DFT results

orthorhombic ordered MgZn0.5Cd0.5SnO4 (space group Imm2) by r2SCAN+D3(BJ)-ATM => unit-cell volume 336.1 Å³, number of atoms in the cell 28, volume per atom 12.00 Å³